DFT results

tetragonal NbRu3 in I4/mmm was studied in r2SCAN, where its formation energy relative to the convex hull equals 107 meV per atom, its cohesive energy per atom equals 6.42 eV/atom, its total DOS at the Fermi energy equals 0.95 per eV per atom, its bare Sommerfeld coefficient equals 8.92 mJ/(mol K²) and its density ρ equals 11.3 g/cm^3.
Within r2SCAN, orthorhombic Ag4InGa2 in Cmmm is found to have a formation energy relative to the convex hull of 63 meV per atom, a cohesive energy per atom of 2.76 eV/atom, a total DOS at the Fermi energy of 0.32 per eV per atom, a bare Sommerfeld coefficient of 5.39 mJ/(mol K²) and a density ρ of 8.70 g/cm^3.
monoclinic Mg6AgAu3 in P2_1/m was studied in r2SCAN, where its formation energy relative to the convex hull equals 44 meV per atom, its cohesive energy per atom equals 2.78 eV/atom, its total DOS at the Fermi energy equals 0.29 per eV per atom, its bare Sommerfeld coefficient equals 6.7 mJ/(mol K²), its density ρ equals 7.67 g/cm^3 and its formation energy per atom including spin-orbit coupling equals -0.445 eV/atom.
hexagonal NpAuGa in P6_3/mmc was studied in r2SCAN, where its formation energy relative to the convex hull equals 25 meV per atom, its cohesive energy per atom equals 4.15 eV/atom, its total DOS at the Fermi energy equals 0.72 per eV per atom, its bare Sommerfeld coefficient equals 5.13 mJ/(mol K²), its density ρ equals 12.79 g/cm^3 and its formation energy per atom including spin-orbit coupling equals -0.590 eV/atom.
HfCo2Cu in P4/mmm was studied in r2SCAN, where its formation energy relative to the convex hull equals 159 meV per atom, its cohesive energy per atom equals 5.01 eV/atom, its total DOS at the Fermi energy equals 0.39 per eV per atom, its bare Sommerfeld coefficient equals 3.72 mJ/(mol K²), its density ρ equals 11.65 g/cm^3 and its formation energy per atom including spin-orbit coupling equals -0.094 eV/atom.
Within r2SCAN, tetragonal FeZn in P4/mmm is found to have a formation energy relative to the convex hull of 10 meV per atom, a cohesive energy per atom of 3.08 eV/atom, a total DOS at the Fermi energy of 0.40 per eV per atom, a bare Sommerfeld coefficient of 1.86 mJ/(mol K²) and a density ρ of 8.04 g/cm^3.
Within r2SCAN, tetragonal Y5PdZn4 in P4/mmm is found to have a formation energy relative to the convex hull of 2 meV per atom, a cohesive energy per atom of 3.55 eV/atom, a total DOS at the Fermi energy of 0.77 per eV per atom, a bare Sommerfeld coefficient of 18.2 mJ/(mol K²) and a density ρ of 6.03 g/cm^3.
Within r2SCAN, monoclinic Y2Pt3 in C2/m is found to have a formation energy relative to the convex hull of 4 meV per atom, a cohesive energy per atom of 6.32 eV/atom, a total DOS at the Fermi energy of 0.50 per eV per atom, a bare Sommerfeld coefficient of 5.85 mJ/(mol K²), a density ρ of 12.42 g/cm^3 and a formation energy per atom including spin-orbit coupling of -1.230 eV/atom.